Sr2CaV2O8 (Cm, #8) | HSE06 | alloy formation enthalpy from the C2/m parent compounds Ca3V2O8 and Sr3V2O8: 6.778 meV per atom